1. cubic La₄Bi₃ (No. 220): r2SCAN+rVV10 modulus of the La atomic spin moment with SO coupling 0.27 Bohr magnetons, net spin magnetisation including spin-orbit coupling 2.49 μB per formula unit
2. tetragonal NiPt₆In (No. 123): r2SCAN meta-GGA modulus of the Ni atomic spin moment with SO coupling 1.15 Bohr magnetons